hexagonal AlMoTiC in No. 186, (11-20) surface, film 6.0 angstroms in thickness; PBEsol; workfunction 3.7 eV
orthorhombic AuP3 in No. 59; r²SCAN; closest P–P contact distance 2.19 Å; NN Au–P separation 2.40 Å
triclinic C8H8Cl3N3O4S2 in No. 2; r²SCAN+rVV10; electron effective mass mn* (density of states) 13 m_e; CB effective density of states at 300 K 1.2e+21 cm^-3; splitting between the lowest and second-lowest conduction bands 0.00 eV; hole effective mass mp* 20 m_e; hole density-of-states effective mass 9.8 m_e; effective density of states for holes at T = 300 K 7.7e+20 cm^-3
CsLiMnTe2 in I-4m2; HSE06 (remark: not the ground state); cell length a 4.615 Å; c lattice constant 15.72 Å; D_calc 4.463 g/cm^3; mean nearest-neighbor separation 3.040 Å; distance from cesium to the closest atom in its first coordination shell 4.025 Å; first-shell Cs bond distance (max.) 4.025 Å
monoclinic CdCu2GeSe3Te in No. 8, uniaxial strain ∥ [010]: -0.5%; r²SCAN; strain energy 0.127 meV atom⁻¹; uniaxial normal stress (compression negative) -0.334 GPa
trigonal GaRu3Ti2 in No. 164; r²SCAN; single-crystal elastic constant C11 363 GPa; single-crystal elastic constant C12 167 GPa; single-crystal elastic constant C13 163 GPa; single-crystal elastic constant C33 364 GPa; single-crystal elastic constant C44 108 GPa; single-crystal elastic constant C14 -5.2 GPa
tetragonal ZnGdSbO in No. 129; r²SCAN; elastic shear modulus 31 GPa; modulus of elasticity in tension 81 GPa
LaScGa in P4/nmm; r²SCAN; La 5d orbital occupancy per atom 2.1; centre of gravity of the occupied La 5d states with respect to the Fermi energy -1.34 eV; La 4f orbital occupancy per atom 0.1; centre of gravity of the occupied La 4f states with respect to the Fermi energy -0.95 eV; Sc 3d orbital occupancy per atom 1.7; centre of gravity of the occupied Sc 3d states with respect to the Fermi energy -1.25 eV
tetragonal In2TaTi5 in No. 139; r²SCAN + SOC; orbital moment of Ta for a-axis magnetisation -0.015 Bohr magnetons
MgHfWO6 in P42nm, at 300 K; r²SCAN; force from third-order IFCs as % of that from second-order IFCs at classical thermal displacements 14; percentage of the inverse lifetime of heat-carrying phonons due to four-phonon collisions 9; tunnelling contribution as a percentage of thermal conductivity 8
NiRhGa2 in P4/mmm; r²SCAN; interband ε2 at 0.5 eV 26; interband ε2 at 0.75 eV 23; interband ε2 at 1 eV 13; interband ε2 at 1.25 eV 12; interband ε2 at 1.5 eV 11; interband ε2 at 2 eV 13
trigonal AuScP2Se6 in No. 163; MACE-MPA-0+D3(BJ) (machine-learned potential); heat of formation -0.5 eV atom⁻¹
monoclinic Hf3SrBaS8 in No. 8; MVS (remark: doubtful); CBM effective mass 0.72 m_e
triclinic SnGa2Si3O11 in No. 1; DD-r²SCANH; calculated Eg 6.6 eV
orthorhombic PbRb2O3 in No. 62, F substituting for O, Wyckoff 4c, x = 0.34, y = 0.25, z = 0.39, in the chemical potential limit that most favors the defect; r²SCAN with HSE06 band edges (remark: further charges may be stable); formation energy with the Fermi level at midgap 0.52 eV
orthorhombic AgCuPt2Mn4 in No. 21, +3% biaxial strain parallel to (001); PBEsol; first-shell Ag bond distance (max.) 2.772 Å; ε⊥ (normal to the (001) plane) -1.490 %
hexagonal In3Pt2PdY3 in No. 189; PBEsol + SOC; ΔSC 0.050 meV; London penetration depth λL 66 nm; coherence length ξ 1200 nm; γ (with electron-phonon mass enhancement) 20 mJ/(K² mol of formula units); N(EF) for both spins 0.67 per eV per atom; unscreened plasma energy ħω_pl 3.6 eV
rhombohedral Hf3InF15 in No. 167; r²SCAN; NN Hf–F separation 2.08 Å; NN In–F separation 2.08 Å
trigonal ZnRhTi in No. 164; PBEsol; bulk modulus K 175 GPa
monoclinic Ga7Gd24BO48 in No. 8; HSE06; calculated Eg 5.3 eV
Ba2Cu3O4Br2 in I4/mmm; r²SCAN+U; average Bader charge of Ba 1.57 e; average Bader charge of Cu 1.11 e; average Bader charge of O -1.23 e; average Bader charge of Br -0.79 e
cubic Au7Pt in No. 225, neutral Pt monovacancy, supercell of 32 atoms; PBEsol; D(E) averaged from about 0.4 eV below to about 0.4 eV above EF 0.305 states/eV per atom
SrThBr6 in Pmma, Y on Th's site; DD-RSH-CAM (remark: further charges may be stable); E(0/-) - E_VBM 0.98 eV; E_CBM - E(0/-) 3.86 eV
orthorhombic Au2Cs3F in No. 63; r²SCAN; E_hull 50 meV atom⁻¹; cohesive energy per atom 2.78 eV atom⁻¹; D_calc 5.64 g/cm^3; SOC-corrected formation energy -1.105 eV atom⁻¹
monoclinic InHg2AgS4 in No. 8, (010) surface, film 10.3 angstroms in thickness; HSEsol; calculated Eg 1.7 eV
rhombohedral Al3B in No. 166, (01-18) surface; r²SCAN; workfunction 4.1 eV
tetragonal CrFeCoO4 in No. 91; r²SCAN+U; heat of formation -1.9 eV atom⁻¹
orthorhombic CuKO in No. 73; the study of doping limits (r²SCAN, against HSE06's band edges); p-type doping limit above the VBM -0.35 eV; n-type doping limit below the conduction band minimum 0.74 eV
orthorhombic PdK2F3Br in No. 38; HSE06; calculated smallest valence-to-conduction band gap at the same k-point 2.643 eV
orthorhombic Al3GaAs3Sb in No. 38; PBEsol; heat of formation -0.3 eV atom⁻¹
orthorhombic Pt2ErSi in No. 62; r²SCAN; volume-specific absorption cross-section σ_abs/V of a small sphere in H₂O (400–700 nm) 14 μm²/μm³; volume-specific absorption cross-section σ_abs/V of a small sphere in H₂O (700–1350 nm) 5.3 μm²/μm³
ilmenite zinc metastannate, +3.6% [0001] uniaxial strain, lateral dimensions fixed; HISS (remark: without LO-TO splitting); highest-frequency Γ mode without LO–TO splitting 660 1/cm